ZrMoO$_{4}$ in C2/m / r²SCAN+U / rms displacement at 298 K (O, a) 0.080 Å / rms displacement at 298 K (O, b) 0.081 Å / rms displacement at 298 K (O, c) 0.070 Å
Ba$_{3}$MnTi$_{2}$O$_{9}$ in P6$_{3}$mc / r²SCAN+U / rms displacement at 298 K (Ba, c) 0.079 Å / rms displacement at 298 K (Ba, perpendicular to c) 0.072 Å / rms displacement at 298 K (Mn, c) 0.054 Å / rms displacement at 298 K (Mn, perpendicular to c) 0.061 Å / rms displacement at 298 K (Ti, c) 0.058 Å / rms displacement at 298 K (Ti, perpendicular to c) 0.061 Å
LuTiO$_{3}$ in Pnma / r²SCAN+U / rms displacement at 298 K (O, a) 0.077 Å / rms displacement at 298 K (O, b) 0.085 Å / rms displacement at 298 K (O, c) 0.077 Å
Al2V2O7 in C2/c / r²SCAN+U / rms displacement at 298 K (O, a) 0.093 Å / rms displacement at 298 K (O, b) 0.094 Å / rms displacement at 298 K (O, c) 0.100 Å
PrCo(CN)6 in P63/mmc / r2SCAN / rms displacement at 298 K (N, c) 0.165 Å / rms displacement at 298 K (N, perpendicular to c) 0.191 Å
SbO$_{2}$F in C2/c / r2SCAN / rms displacement at 298 K (F, a) 0.086 Å / rms displacement at 298 K (F, b) 0.092 Å / rms displacement at 298 K (F, c) 0.106 Å
Rb$_{2}$Li$_{2}$GeO$_{4}$ in P$\bar{1}$ / r2SCAN / rms displacement at 298 K (Rb, a) 0.134 Å / rms displacement at 298 K (Rb, b) 0.136 Å / rms displacement at 298 K (Rb, c) 0.134 Å / rms displacement at 298 K (Li, a) 0.111 Å / rms displacement at 298 K (Li, b) 0.108 Å / rms displacement at 298 K (Li, c) 0.118 Å
Ca2FeN2 in C2/m / r2SCAN / rms displacement at 298 K (Ca, a) 0.084 Å / rms displacement at 298 K (Ca, b) 0.078 Å / rms displacement at 298 K (Ca, c) 0.084 Å / rms displacement at 298 K (Fe, a) 0.077 Å / rms displacement at 298 K (Fe, b) 0.080 Å / rms displacement at 298 K (Fe, c) 0.080 Å
MgMnSi$_{2}$O$_{6}$ in C2/c / r²SCAN+U / rms displacement at 298 K (Si, a) 0.066 Å / rms displacement at 298 K (Si, b) 0.078 Å / rms displacement at 298 K (Si, c) 0.064 Å / rms displacement at 298 K (O, a) 0.088 Å / rms displacement at 298 K (O, b) 0.100 Å / rms displacement at 298 K (O, c) 0.082 Å
K2ThSeS2 in C2/m / r²SCAN+rVV10 / rms displacement at 298 K (Se, a) 0.110 Å / rms displacement at 298 K (Se, b) 0.099 Å / rms displacement at 298 K (Se, c) 0.108 Å / rms displacement at 298 K (S, a) 0.105 Å / rms displacement at 298 K (S, b) 0.111 Å / rms displacement at 298 K (S, c) 0.107 Å
GaRuO4 in P21/c / r2SCAN / rms displacement at 298 K (O, a) 0.070 Å / rms displacement at 298 K (O, b) 0.073 Å / rms displacement at 298 K (O, c) 0.070 Å
SrPbCdO$_{2}$Br$_{2}$ in Cm / r2SCAN / rms displacement at 298 K (Cd, a) 0.092 Å / rms displacement at 298 K (Cd, b) 0.131 Å / rms displacement at 298 K (Cd, c) 0.140 Å / rms displacement at 298 K (O, a) 0.098 Å / rms displacement at 298 K (O, b) 0.106 Å / rms displacement at 298 K (O, c) 0.112 Å
LaCoGe$_{2}$ in Cmcm / r2SCAN / rms displacement at 298 K (Ge, a) 0.096 Å / rms displacement at 298 K (Ge, b) 0.077 Å / rms displacement at 298 K (Ge, c) 0.080 Å
Li$_{2}$PaWO$_{6}$ in P$\bar{1}$ / r2SCAN / rms displacement at 298 K (W, a) 0.057 Å / rms displacement at 298 K (W, b) 0.058 Å / rms displacement at 298 K (W, c) 0.063 Å / rms displacement at 298 K (O, a) 0.087 Å / rms displacement at 298 K (O, b) 0.088 Å / rms displacement at 298 K (O, c) 0.096 Å
MgMnInO$_{4}$ in P4$_{1}$22 / r²SCAN+U / rms displacement at 298 K (Mg, c) 0.084 Å / rms displacement at 298 K (Mg, perpendicular to c) 0.071 Å / rms displacement at 298 K (Mn, c) 0.069 Å / rms displacement at 298 K (Mn, perpendicular to c) 0.062 Å / rms displacement at 298 K (In, c) 0.068 Å / rms displacement at 298 K (In, perpendicular to c) 0.068 Å
Zn$_{3}$BeS$_{4}$ in I$\bar{4}$2m / r2SCAN / rms displacement at 298 K (Zn, c) 0.096 Å / rms displacement at 298 K (Zn, perpendicular to c) 0.096 Å / rms displacement at 298 K (Be, c) 0.093 Å / rms displacement at 298 K (Be, perpendicular to c) 0.094 Å / rms displacement at 298 K (S, c) 0.082 Å / rms displacement at 298 K (S, perpendicular to c) 0.083 Å
FeAsP in Pmn2$_{1}$ / r2SCAN / rms displacement at 298 K (Fe, a) 0.050 Å / rms displacement at 298 K (Fe, b) 0.051 Å / rms displacement at 298 K (Fe, c) 0.050 Å / rms displacement at 298 K (As, a) 0.060 Å / rms displacement at 298 K (As, b) 0.054 Å / rms displacement at 298 K (As, c) 0.056 Å
Sc$_{2}$GeSe in R$\bar{3}$m / r2SCAN / rms displacement at 298 K (Sc, c) 0.080 Å / rms displacement at 298 K (Sc, perpendicular to c) 0.079 Å / rms displacement at 298 K (Ge, c) 0.073 Å / rms displacement at 298 K (Ge, perpendicular to c) 0.073 Å / rms displacement at 298 K (Se, c) 0.076 Å / rms displacement at 298 K (Se, perpendicular to c) 0.076 Å
SrCaZnN$_{2}$ in I4mm / r2SCAN / rms displacement at 298 K (N, c) 0.082 Å / rms displacement at 298 K (N, perpendicular to c) 0.102 Å
NaAsS2 in P21/c / r2SCAN / rms displacement at 298 K (Na, a) 0.171 Å / rms displacement at 298 K (Na, b) 0.160 Å / rms displacement at 298 K (Na, c) 0.152 Å / rms displacement at 298 K (As, a) 0.146 Å / rms displacement at 298 K (As, b) 0.126 Å / rms displacement at 298 K (As, c) 0.135 Å
YNiSi in Pnma / r2SCAN / rms displacement at 298 K (Y, a) 0.070 Å / rms displacement at 298 K (Y, b) 0.074 Å / rms displacement at 298 K (Y, c) 0.075 Å / rms displacement at 298 K (Ni, a) 0.103 Å / rms displacement at 298 K (Ni, b) 0.077 Å / rms displacement at 298 K (Ni, c) 0.080 Å
Ni2GaO2(BO3) in Pbam / r²SCAN+U / rms displacement at 298 K (Ni, a) 0.062 Å / rms displacement at 298 K (Ni, b) 0.060 Å / rms displacement at 298 K (Ni, c) 0.067 Å / rms displacement at 298 K (Ga, a) 0.058 Å / rms displacement at 298 K (Ga, b) 0.066 Å / rms displacement at 298 K (Ga, c) 0.058 Å
Cu$_{2}$(AsO$_{4}$)Cl in P2$_{1}$/m / r2SCAN / rms displacement at 298 K (Cu, a) 0.106 Å / rms displacement at 298 K (Cu, b) 0.099 Å / rms displacement at 298 K (Cu, c) 0.095 Å / rms displacement at 298 K (As, a) 0.088 Å / rms displacement at 298 K (As, b) 0.078 Å / rms displacement at 298 K (As, c) 0.066 Å
actinium oxybromide in P4/nmm / r2SCAN / rms displacement at 298 K (Ac, c) 0.090 Å / rms displacement at 298 K (Ac, perpendicular to c) 0.073 Å / rms displacement at 298 K (O, c) 0.102 Å / rms displacement at 298 K (O, perpendicular to c) 0.083 Å / rms displacement at 298 K (Br, c) 0.110 Å / rms displacement at 298 K (Br, perpendicular to c) 0.111 Å
CsEuSiS$_{4}$ in P2$_{1}$2$_{1}$2$_{1}$ / r²SCAN+rVV10 / rms displacement at 298 K (Si, a) 0.103 Å / rms displacement at 298 K (Si, b) 0.104 Å / rms displacement at 298 K (Si, c) 0.111 Å / rms displacement at 298 K (S, a) 0.119 Å / rms displacement at 298 K (S, b) 0.120 Å / rms displacement at 298 K (S, c) 0.121 Å
MnInHfS3 in Cmcm / r2SCAN / rms displacement at 298 K (Hf, a) 0.080 Å / rms displacement at 298 K (Hf, b) 0.104 Å / rms displacement at 298 K (Hf, c) 0.086 Å / rms displacement at 298 K (S, a) 0.094 Å / rms displacement at 298 K (S, b) 0.107 Å / rms displacement at 298 K (S, c) 0.084 Å
Ba$_{2}$Ta$_{2}$O$_{7}$ in Cmcm / r2SCAN / rms displacement at 298 K (Ba, a) 0.069 Å / rms displacement at 298 K (Ba, b) 0.108 Å / rms displacement at 298 K (Ba, c) 0.084 Å / rms displacement at 298 K (Ta, a) 0.058 Å / rms displacement at 298 K (Ta, b) 0.066 Å / rms displacement at 298 K (Ta, c) 0.060 Å
K3ScSb2O6 in P-3m1 / r2SCAN / rms displacement at 298 K (K, c) 0.106 Å / rms displacement at 298 K (K, perpendicular to c) 0.116 Å / rms displacement at 298 K (Sc, c) 0.088 Å / rms displacement at 298 K (Sc, perpendicular to c) 0.073 Å / rms displacement at 298 K (Sb, c) 0.078 Å / rms displacement at 298 K (Sb, perpendicular to c) 0.077 Å
VP$_{2}$O$_{7}$ in Fdd2 / r²SCAN+U / rms displacement at 298 K (V, a) 0.076 Å / rms displacement at 298 K (V, b) 0.076 Å / rms displacement at 298 K (V, c) 0.109 Å / rms displacement at 298 K (P, a) 0.073 Å / rms displacement at 298 K (P, b) 0.080 Å / rms displacement at 298 K (P, c) 0.092 Å
ZnFeTi(PO$_{4}$)$_{3}$ in R3c / r²SCAN+U / rms displacement at 298 K (Zn, c) 0.072 Å / rms displacement at 298 K (Zn, perpendicular to c) 0.127 Å / rms displacement at 298 K (Fe, c) 0.067 Å / rms displacement at 298 K (Fe, perpendicular to c) 0.074 Å / rms displacement at 298 K (Ti, c) 0.063 Å / rms displacement at 298 K (Ti, perpendicular to c) 0.070 Å
Ta$_{2}$Ru$_{3}$Sn$_{2}$ in R3m / r2SCAN / rms displacement at 298 K (Ta, c) 0.057 Å / rms displacement at 298 K (Ta, perpendicular to c) 0.056 Å / rms displacement at 298 K (Ru, c) 0.055 Å / rms displacement at 298 K (Ru, perpendicular to c) 0.054 Å / rms displacement at 298 K (Sn, c) 0.062 Å / rms displacement at 298 K (Sn, perpendicular to c) 0.060 Å
L11 PtCu / r2SCAN / rms displacement at 298 K (Pt, c) 0.073 Å / rms displacement at 298 K (Pt, perpendicular to c) 0.059 Å / rms displacement at 298 K (Cu, c) 0.069 Å / rms displacement at 298 K (Cu, perpendicular to c) 0.094 Å